Simulation summary

compound	space group	method	energy offset between the first and second valence bands [eV]
Na2CdGeSe4	C2	r²SCAN+rVV10	0.14